Si on As's site in TaRuAs (space group F-43m) (in the growth that favours it most) was studied in r²SCAN with HSE06 band edges, where its charge-state 0 formation energy (E_F at the VB maximum) equals 1.28 eV and its charge-state -1 formation energy (E_F at the VB maximum) equals 1.29 eV.

Within r²SCAN, SrY4Ag5 (space group No. 123) is found to have a L* of 69, a CIELAB red-green coordinate a* of 12, a b* coordinate in CIELAB colour space of 4 and a chroma C* of 13.

Within r²SCAN+rVV10 with HSE06 band edges, Ag3AsS4(010) on CaF2(111) is found to have a valence-band offset (Ag3AsS4 minus CaF2) of 3.93 eV and a conduction-band offset (Ag3AsS4 minus CaF2) of -3.97 eV.

SrEu2Al2Ge4 (space group No. 12) was studied in r²SCAN, where its N_4d(E_F) of Sr in states/(eV·Sr atom) equals 0.040, its N_5d(E_F) of Eu in states/(eV·Eu atom) equals 0.081, its N_4f(E_F) of Eu in states/(eV·Eu atom) equals 0.41, its N_3p(E_F) of Al in states/(eV·Al atom) equals 0.013, its N_4s(E_F) of Ge in states/(eV·Ge atom) equals 0.003 and its N_4p(E_F) of Ge in states/(eV·Ge atom) equals 0.059.

YTaB4 (space group No. 191) was studied in r²SCAN, where its incompressibility equals 233 GPa.

Within r²SCAN+rVV10, LiOH (space group No. 129) is found to have an upper limit of the phonon spectrum of 3840 1/cm, a maximum ω_LO(Γ) of 3840 1/cm, a centroid of the phonon DOS of 792 1/cm, a Debye temperature from the mean lattice vibrational frequency of 1519 K, a maximum phonon gap of 3028 1/cm and a zero-point energy correction of 147.2 meV atom⁻¹.

Within r²SCAN+rVV10 shifted to the HSE06 gap, C12H13N3O3 (space group No. 2) is found to have a long-wavelength index of refraction of 2.00, a high-frequency dielectric constant of 4.00, an index of refraction n for 589 nm light of 2.43, a long-wavelength Δn of 0.899, a birefringence at 589 nm of 1.743 and a direct optical absorption onset E_onset at 1 μm⁻¹ of 2.35 eV.

YCuTe2 (space group No. 156) was studied in r²SCAN+rVV10, where its ΔE_hull equals 29 meV atom⁻¹, its atomisation energy per atom equals 4.42 eV atom⁻¹, its crystallographic density D_x equals 6.10 g/cm^3 and its ΔH_f (incl. SOC) equals -1.039 eV atom⁻¹.

LiSO3F (space group C2/m) was studied in r²SCAN+rVV10, where its Li-site V_zz equals 0.05 ×10²¹ V/m², its asymmetry parameter η of the Li EFG tensor equals 0.68, its size of the Li NMR quadrupolar coupling C_Q equals 0.048 MHz, its highest ν_NQR(Li) equals 0.026 MHz, its S-site V_zz equals 8.79 ×10²¹ V/m² and its asymmetry parameter η of the S EFG tensor equals 0.11.

Within r²SCAN with HSE06 band edges, the point defect V_S in Mg2SeS (space group No. 156) is found to have a 0–0 transition energy for hole capture starting from charge state 0 of 2.04 eV, a d_FC (hole capture, initial charge state 0) of 1.07 eV, an emission maximum assuming radiative hole capture by a center of charge 0 of 0.97 eV and a FWHM at 300 K of the luminescence from hole capture by a centre of charge 0 of 0.58 eV.

The point defect Sb_In in InAl3Sb4 (space group No. 215) was studied in r²SCAN+rVV10 with HSE06 band edges (remark: further charges may be stable), where its 0–0 transition energy for hole capture starting from charge state 0 equals 0.86 eV, its d_FC (hole capture, initial charge state 0) equals 0.06 eV, its emission maximum assuming radiative hole capture by a center of charge 0 equals 0.80 eV and its FWHM at 300 K of the luminescence from hole capture by a centre of charge 0 equals 0.13 eV.

Holes in In4S3 (space group Pnnm) was studied in HSE06+SOC, where its Seebeck coefficient (1e+18 cm⁻³ doping, 300 K) equals 403 μV K⁻¹, its Seebeck coefficient (1e+19 cm⁻³ doping, 300 K) equals 214 μV K⁻¹, its Seebeck coefficient (1e+20 cm⁻³ doping, 300 K) equals 90 μV K⁻¹ and its Seebeck coefficient (1e+21 cm⁻³ doping, 300 K) equals 22 μV K⁻¹.

Within r²SCAN, Ca2Au3Ga4Bi (space group P-4m2) is found to have a size of the Bi NMR quadrupolar coupling C_Q of 415 MHz and a highest ν_NQR(Bi) of 69.2 MHz.

Ga2AlN2P (space group Imm2) (+0.5% biaxial strain in the (100) plane) was studied in MACE-MPA-0 (machine-learned potential), where its cell volume per atom equals 14 Å3/atom.

Within r²SCAN+U, Ca2ScWO6 (space group P21/c) is found to have a ΔE_hull of 18 meV atom⁻¹ and a crystallographic density D_x of 5.56 g/cm^3.

LiCa3OsO6 (space group R-3c) was studied in r²SCAN, where its asymmetry parameter η of the Li EFG tensor equals 0.00, its highest ν_NQR(Li) equals 0.012 MHz, its Ca-site V_zz equals -1.44 ×10²¹ V/m² and its asymmetry parameter η of the Ca EFG tensor equals 0.21.